[r²SCAN] Sr2Cu3Ge5 [Ibam], (120) surface: γ_surf = 0.76 J/m²
[HISS+SOC] As2BaHf [R-3m], (11-20) facet, 4.0 Å thick (remark: doubtful: it includes the strain energy of another functional's geometry): γ_surf = 0.57 J/m²